| Compound | Space group | System | Functional | Remark | Result |
|---|---|---|---|---|---|
| V2MoO8 | Cmm2 | +0.75% uniaxial strain along [100] | TASK | - | directionally averaged hole effective mass (harmonic mean) 1.976 m0 |
| CdMgSeTe | R3m | - | DFT-PBEsol | - | directionally averaged hole effective mass (harmonic mean) 0.246 m0; VRH shear modulus G 13.89 GPa; polycrystalline Young's modulus (Hill) 37.60 GPa; elastic modulus C11 67.47 GPa; elastic modulus C12 34.40 GPa |
| Li₅HF₄ | No. 166 | +3% biaxial strain in the (0001) plane | SG4 | - | directionally averaged hole effective mass (harmonic mean) 1.550 m0; E_strained − E_unstrained 5.345 meV/atom; mean in-plane normal stress in the tension-positive convention 4.130 GPa |
| rubidium sodium cadmium sulfide (RbNaCdS₂) | No. 119 | - | DFT-PBEsol | - | directionally averaged hole effective mass (harmonic mean) 0.674 m0; VRH shear modulus G 9.11 GPa; polycrystalline Young's modulus (Hill) 24.18 GPa; elastic modulus C11 55.94 GPa; elastic modulus C12 11.91 GPa |
| ordered CdS₀.₇₅Te₀.₂₅ | No. 115 | - | hybrid DFT (HSE06) | doubtful | directionally averaged hole effective mass (harmonic mean) 0.566 m0 |
| rubidium potassium thallium iodide (RbK₂Tl₃I₆) | No. 12 | - | MS2 | - | directionally averaged hole effective mass (harmonic mean) 1.263 m0 |
| Ag₂SbAlSe₄ | No. 82 | - | r2SCAN+D3(BJ)-ATM | - | directionally averaged hole effective mass (harmonic mean) 0.585 m0 |
| MgHgSe2 | C2/c | - | DFT (r2SCAN) | - | directionally averaged hole effective mass (harmonic mean) 0.575 m0 |
| Pt2Br5ClI2 | Cm | - | HSE06+D3(BJ) | - | directionally averaged hole effective mass (harmonic mean) 0.634 m0 |
| Na3LiH4Te4 | P1 | - | DFT-PBEsol | doubtful | directionally averaged hole effective mass (harmonic mean) 0.883 m0 |
| RbB₃S₅ | No. 1 | - | r2SCAN-L | doubtful | directionally averaged hole effective mass (harmonic mean) 3.095 m0 |
| strontium tin zirconium oxide (SrSnZr₂O₆) | No. 146 | at 16 GPa | MS-B86bl | - | directionally averaged hole effective mass (harmonic mean) 2.194 m0 |
| magnesium lutetium aluminum oxide (MgLuAlO₄) | No. 160 | - | DFT-PBEsol | doubtful | directionally averaged hole effective mass (harmonic mean) 1.898 m0 |
| In₃Al₃As₄P₂ | No. 8 | - | DFT-PBEsol | - | directionally averaged hole effective mass (harmonic mean) 0.188 m0 |
| C₅H₄N₂O₃S₂ | No. 2 | at 1 GPa | r2SCAN+D3(BJ) | - | directionally averaged hole effective mass (harmonic mean) 1.693 m0 |
| MgSbSe2Br | C2/m | - | DFT (r2SCAN) | - | directionally averaged hole effective mass (harmonic mean) 1.571 m0 |